First-principles data

AgCoRu (P3m1, No. 156) was studied in DFT (PBEsol) (remark: doubtful; another spin order may be lower), where its magnetic moment per formula unit equals 1.46 μB.

WVS2Te2 (P3m1) was studied in DFT (PBE) (remark: another spin order may be lower), where its magnetic moment per formula unit equals 0.76 μB.